First-principles data

LaAgZn (Imm2) by DFT (r2SCAN) → orbital-resolved DOS at EF for La 5d (eV⁻¹ per La atom) 1.03, orbital-resolved DOS at EF for La 4f (eV⁻¹ per La atom) 0.13, orbital-resolved DOS at EF for Ag 4d (eV⁻¹ per Ag atom) 0.041, orbital-resolved DOS at EF for Zn 3d (eV⁻¹ per Zn atom) 0.007
Ta2VMo6 (C2/m) by DFT (r2SCAN) → orbital-resolved DOS at EF for Ta 5d (eV⁻¹ per Ta atom) 0.39, orbital-resolved DOS at EF for V 3d (eV⁻¹ per V atom) 0.57, orbital-resolved DOS at EF for Mo 4d (eV⁻¹ per Mo atom) 0.33
YPd4CuIn2 (R-3m) by DFT (r2SCAN) → orbital-resolved DOS at EF for Y 4d (eV⁻¹ per Y atom) 0.52, orbital-resolved DOS at EF for Pd 4d (eV⁻¹ per Pd atom) 0.23, orbital-resolved DOS at EF for Cu 3d (eV⁻¹ per Cu atom) 0.12, orbital-resolved DOS at EF for In 5s (eV⁻¹ per In atom) 0.071, orbital-resolved DOS at EF for In 5p (eV⁻¹ per In atom) 0.49
Mg17AgZn11 (Cm) by DFT (r2SCAN) → orbital-resolved DOS at EF for Ag 4d (eV⁻¹ per Ag atom) 0.031, orbital-resolved DOS at EF for Zn 3d (eV⁻¹ per Zn atom) 0.006
Dy5B2C5 (P4/ncc) by DFT (r2SCAN) → orbital-resolved DOS at EF for Dy 5d (eV⁻¹ per Dy atom) 0.50, orbital-resolved DOS at EF for B 2p (eV⁻¹ per B atom) 0.14, orbital-resolved DOS at EF for C 2p (eV⁻¹ per C atom) 0.11
LiLaMg2Ge2 (P-3m1) by DFT (r2SCAN) → orbital-resolved DOS at EF for La 5d (eV⁻¹ per La atom) 0.17, orbital-resolved DOS at EF for La 4f (eV⁻¹ per La atom) 0.025, orbital-resolved DOS at EF for Ge 4s (eV⁻¹ per Ge atom) 0.002, orbital-resolved DOS at EF for Ge 4p (eV⁻¹ per Ge atom) 0.073
ordered W0.1Mo0.9 (P4/mmm) by DFT (r2SCAN) → orbital-resolved DOS at EF for W 5d (eV⁻¹ per W atom) 0.37, orbital-resolved DOS at EF for Mo 4d (eV⁻¹ per Mo atom) 0.48
La6BiAs3Te2 (C2/m) by r2SCAN+rVV10 → orbital-resolved DOS at EF for Te 5s (eV⁻¹ per Te atom) 0.002, orbital-resolved DOS at EF for Te 5p (eV⁻¹ per Te atom) 0.067